Simulation summary

Ca2AgN [R3m] was studied in DFT (r2SCAN), where its intensity reflection coefficient at 450 nm equals 41 %, its intensity reflection coefficient at 550 nm equals 41 %, its intensity reflection coefficient at 633 nm equals 45 % and its intensity reflection coefficient at 650 nm equals 46 %.
Na2Hf2ZrS6 [C2/m, monoclinic] was studied in DFT (r2SCAN), where its intensity reflection coefficient at 450 nm equals 29 %, its intensity reflection coefficient at 550 nm equals 15 %, its intensity reflection coefficient at 633 nm equals 10 % and its intensity reflection coefficient at 650 nm equals 9 %.
Within DFT (r2SCAN), FeIr [Pm-3m, cubic] is found to have an intensity reflection coefficient at 450 nm of 63 %, an intensity reflection coefficient at 550 nm of 66 %, an intensity reflection coefficient at 633 nm of 64 % and an intensity reflection coefficient at 650 nm of 63 %.
Within DFT (r2SCAN), Hf4AuSi4 [C2/m, monoclinic] is found to have an intensity reflection coefficient at 450 nm of 47 %, an intensity reflection coefficient at 550 nm of 48 %, an intensity reflection coefficient at 633 nm of 50 % and an intensity reflection coefficient at 650 nm of 51 %.
Ca2AgSi2 [C2/m, monoclinic] was studied in DFT (r2SCAN), where its intensity reflection coefficient at 450 nm equals 45 %, its intensity reflection coefficient at 550 nm equals 43 %, its intensity reflection coefficient at 633 nm equals 39 % and its intensity reflection coefficient at 650 nm equals 39 %.
Within DFT (r2SCAN), Sc2WNi9 [P4/mmm, tetragonal] is found to have an intensity reflection coefficient at 450 nm of 62 %, an intensity reflection coefficient at 550 nm of 64 %, an intensity reflection coefficient at 633 nm of 61 % and an intensity reflection coefficient at 650 nm of 61 %.
Within DFT (r2SCAN), NpOsPN [P4/nmm, tetragonal] is found to have an intensity reflection coefficient at 450 nm of 36 %, an intensity reflection coefficient at 550 nm of 40 %, an intensity reflection coefficient at 633 nm of 48 % and an intensity reflection coefficient at 650 nm of 49 %.
Within DFT (r2SCAN), MgZn4Ge [F-43m, cubic] is found to have an intensity reflection coefficient at 450 nm of 82 %, an intensity reflection coefficient at 550 nm of 83 %, an intensity reflection coefficient at 633 nm of 83 % and an intensity reflection coefficient at 650 nm of 83 %.
Within DFT (r2SCAN), Pt9ZnGa2 [P4/mmm, tetragonal] is found to have an intensity reflection coefficient at 450 nm of 64 %, an intensity reflection coefficient at 550 nm of 64 %, an intensity reflection coefficient at 633 nm of 59 % and an intensity reflection coefficient at 650 nm of 57 %.
Within DFT (r2SCAN), Pd3Be [Cmcm, orthorhombic] is found to have an intensity reflection coefficient at 450 nm of 58 %, an intensity reflection coefficient at 550 nm of 62 %, an intensity reflection coefficient at 633 nm of 63 % and an intensity reflection coefficient at 650 nm of 63 %.
Within DFT (r2SCAN), Ba2Zn15Ga2 [R-3m, rhombohedral] is found to have an intensity reflection coefficient at 450 nm of 75 %, an intensity reflection coefficient at 550 nm of 72 %, an intensity reflection coefficient at 633 nm of 73 % and an intensity reflection coefficient at 650 nm of 72 %.
Within DFT (r2SCAN), Ca2CuAl7 [P-4m2, tetragonal] is found to have an intensity reflection coefficient at 450 nm of 66 %, an intensity reflection coefficient at 550 nm of 61 %, an intensity reflection coefficient at 633 nm of 59 % and an intensity reflection coefficient at 650 nm of 58 %.
Pd2Ag3Au [Cmmm, orthorhombic] was studied in DFT (r2SCAN), where its intensity reflection coefficient at 450 nm equals 51 %, its intensity reflection coefficient at 550 nm equals 55 %, its intensity reflection coefficient at 633 nm equals 59 % and its intensity reflection coefficient at 650 nm equals 59 %.
ordered LaGe1.5Si0.5 [Pmm2, orthorhombic] was studied in DFT (r2SCAN), where its intensity reflection coefficient at 450 nm equals 51 %, its intensity reflection coefficient at 550 nm equals 49 %, its intensity reflection coefficient at 633 nm equals 53 % and its intensity reflection coefficient at 650 nm equals 55 %.
Within DFT (r2SCAN), ZrFe4Ga [F-43m, cubic] is found to have an intensity reflection coefficient at 450 nm of 49 %, an intensity reflection coefficient at 550 nm of 57 %, an intensity reflection coefficient at 633 nm of 55 % and an intensity reflection coefficient at 650 nm of 54 %.
Within DFT (r2SCAN), Ca3Ir2Cu2Si4 [Immm, orthorhombic] is found to have an intensity reflection coefficient at 450 nm of 44 %, an intensity reflection coefficient at 550 nm of 52 %, an intensity reflection coefficient at 633 nm of 54 % and an intensity reflection coefficient at 650 nm of 54 %.
Within DFT (r2SCAN), Na4Zn2GeSi [Amm2] is found to have an intensity reflection coefficient at 450 nm of 52 %, an intensity reflection coefficient at 550 nm of 52 %, an intensity reflection coefficient at 633 nm of 46 % and an intensity reflection coefficient at 650 nm of 45 %.
Within DFT (r2SCAN), SrAg2InGe [Imm2] is found to have an intensity reflection coefficient at 450 nm of 59 %, an intensity reflection coefficient at 550 nm of 51 %, an intensity reflection coefficient at 633 nm of 46 % and an intensity reflection coefficient at 650 nm of 46 %.
Sr2Ag2BiAs [P-6m2] was studied in r2SCAN+rVV10, where its intensity reflection coefficient at 450 nm equals 55 %, its intensity reflection coefficient at 550 nm equals 50 %, its intensity reflection coefficient at 633 nm equals 42 % and its intensity reflection coefficient at 650 nm equals 41 %.
La2Cu2AsO2Te [P4mm] was studied in DFT (r2SCAN), where its intensity reflection coefficient at 450 nm equals 29 %, its intensity reflection coefficient at 550 nm equals 24 %, its intensity reflection coefficient at 633 nm equals 20 % and its intensity reflection coefficient at 650 nm equals 19 %.
Within DFT (r2SCAN), SrLaAuSi3 [Fmmm, orthorhombic] is found to have an intensity reflection coefficient at 450 nm of 43 %, an intensity reflection coefficient at 550 nm of 46 %, an intensity reflection coefficient at 633 nm of 41 % and an intensity reflection coefficient at 650 nm of 41 %.
Within DFT (r2SCAN), Hf2CuAg3 [P4mm, tetragonal] is found to have an intensity reflection coefficient at 450 nm of 50 %, an intensity reflection coefficient at 550 nm of 53 %, an intensity reflection coefficient at 633 nm of 53 % and an intensity reflection coefficient at 650 nm of 53 %.
Within DFT (r2SCAN), Ta6MoIr [I4/mmm] is found to have an intensity reflection coefficient at 450 nm of 53 %, an intensity reflection coefficient at 550 nm of 54 %, an intensity reflection coefficient at 633 nm of 57 % and an intensity reflection coefficient at 650 nm of 58 %.
Within DFT (r2SCAN), RbZn13 [Fm-3c, cubic] is found to have an intensity reflection coefficient at 450 nm of 70 %, an intensity reflection coefficient at 550 nm of 68 %, an intensity reflection coefficient at 633 nm of 70 % and an intensity reflection coefficient at 650 nm of 71 %.
Within DFT (r2SCAN), Ca2YIn9 [P4/mmm, tetragonal] is found to have an intensity reflection coefficient at 450 nm of 78 %, an intensity reflection coefficient at 550 nm of 80 %, an intensity reflection coefficient at 633 nm of 81 % and an intensity reflection coefficient at 650 nm of 81 %.
CaPt3Ge [P4mm] was studied in DFT (r2SCAN), where its intensity reflection coefficient at 450 nm equals 58 %, its intensity reflection coefficient at 550 nm equals 58 %, its intensity reflection coefficient at 633 nm equals 65 % and its intensity reflection coefficient at 650 nm equals 66 %.
Within DFT (r2SCAN), Ba2BiGaO6 [Fm-3m, cubic] is found to have an intensity reflection coefficient at 450 nm of 16 %, an intensity reflection coefficient at 550 nm of 15 %, an intensity reflection coefficient at 633 nm of 15 % and an intensity reflection coefficient at 650 nm of 15 %.
Within DFT (r2SCAN), SrPdPt2Si2 [P-3m1, trigonal] is found to have an intensity reflection coefficient at 450 nm of 47 %, an intensity reflection coefficient at 550 nm of 64 %, an intensity reflection coefficient at 633 nm of 64 % and an intensity reflection coefficient at 650 nm of 65 %.
Within DFT (r2SCAN), Hf2ZrSb [Cmcm, orthorhombic] is found to have an intensity reflection coefficient at 450 nm of 44 %, an intensity reflection coefficient at 550 nm of 46 %, an intensity reflection coefficient at 633 nm of 52 % and an intensity reflection coefficient at 650 nm of 53 %.
Within DFT (r2SCAN), Y2Sc2Si2O [I4/mmm] is found to have an intensity reflection coefficient at 450 nm of 38 %, an intensity reflection coefficient at 550 nm of 48 %, an intensity reflection coefficient at 633 nm of 45 % and an intensity reflection coefficient at 650 nm of 44 %.
YPd4CuSn2 [R-3m] was studied in DFT (r2SCAN), where its intensity reflection coefficient at 450 nm equals 42 %, its intensity reflection coefficient at 550 nm equals 43 %, its intensity reflection coefficient at 633 nm equals 56 % and its intensity reflection coefficient at 650 nm equals 59 %.
Within DFT (r2SCAN), Pt3Al2 [I4/mmm] is found to have an intensity reflection coefficient at 450 nm of 40 %, an intensity reflection coefficient at 550 nm of 50 %, an intensity reflection coefficient at 633 nm of 63 % and an intensity reflection coefficient at 650 nm of 65 %.